First-principles data

compound; symmetry; system; functional; result
zinc-blende beryllium selenide; -; under biaxial strain of -2.25% in the (001) plane, other dimensions fixed; GGA-PBEsol; "mean nearest-neighbour distance 2.185 Å; smallest first-neighbour distance of selenium 2.185 Å; longest Se–neighbour distance in the first coordination sphere 2.185 Å"
(010)-oriented orthorhombic Fe3Co surface; Cmmm; film thickness 8.1 Å; GGA-PBE; "mean nearest-neighbour distance 2.435 Å; distance between the top and bottom atomic planes of the slab 6.111 Å; closest atom–atom distance 2.380 Å"
orthorhombic AlCu; Pmmn; lattice parameters set to PtCu values; GGA-PBEsol; "mean nearest-neighbour distance 2.554 Å; mean distance d_avg of the 12 nearest atoms from the Al site 2.684 Å"
LuAl3; Pm-3m; on the lattice of ScAl3; GGA-PBEsol; "mean nearest-neighbour distance 2.879 Å; mean distance d_avg of the 12 nearest atoms from the Lu site 2.879 Å"